According to MACE-MPA-0 (machine-learned potential), monoclinic Y2Ag2Se3S (Cm, monoclinic) has a unit-cell volume of 416.9 Å³ and a number of formula units Z of 2.

At the PET-MAD-S 1.6 (machine-learned potential) level, YInW2O8 (P-3m1) shows a unit-cell volume (12 atoms) of 232.0 Å³.

According to r2SCAN, tetragonal Ti6Zn2Al3In (I4mm, tetragonal) has a unit-cell volume of 389.2 Å³ and a number of atoms in the cell of 24.

According to PBE+U, Na3IrMn2O6 (C2/m) has a unit-cell volume (24 atoms) of 278.6 Å³.

At the r2SCAN level, tetragonal CsRbHfCl4Br2 (I-4m2, tetragonal) shows a unit-cell volume (Z = 2) of 585.4 Å³.

According to r2SCAN, VNi5Ge3 (P63/mcm) has a unit-cell volume of 215.1 Å³, a number of atoms in the cell of 18 and a volume per atom of 11.95 Å³.

According to r2SCAN, tetragonal CuN3 (I4_1/amd, tetragonal) has a unit-cell volume (32 atoms) of 403.5 Å³ and a volume per atom of 12.61 Å³.

At the PBEsol level, TaSi5C5Sn (P3m1) shows a unit-cell volume (12 atoms) of 151.4 Å³.

According to PBEsol, orthorhombic Fe2Co3PtNi2 (Cmmm, orthorhombic) has a unit-cell volume of 180.4 Å³ and a number of formula units Z of 2.

At the r2SCAN level, cristobalite-type BPO4 (I-4, tetragonal) shows a unit-cell volume (12 atoms) of 126.1 Å³ and a volume per atom of 10.51 Å³.

According to rSCAN, orthorhombic GaAlAsSb (Pmm2, orthorhombic) (remark: doubtful: the cell isn't fully relaxed) has a unit-cell volume of 103.8 Å³ and a number of atoms in the cell of 4.

At the r2SCAN level, tetragonal Li2Ni3P3 (P4/nmm, tetragonal) shows a unit-cell volume of 207.0 Å³, a number of formula units Z of 2 and a volume per atom of 12.94 Å³.

According to r2SCAN+D3(BJ), PdPtS4Cl4 (P-1) has a unit-cell volume (10 atoms) of 207.1 Å³.

At the r2SCAN+rVV10 level, anti-Ruddlesden-Popper Sr4Sb2O (I4/mmm) shows a unit-cell volume (14 atoms) of 422.8 Å³.

At the PBEsol level, trigonal InB2AsSb2 (P3m1, trigonal) shows a unit-cell volume of 122.5 Å³ and a number of formula units Z of 1.

According to r2SCAN, rhombohedral La2CCl (R-3m, rhombohedral) has a unit-cell volume (hexagonal axes) of 284.2 Å³ and a number of formula units Z of 3.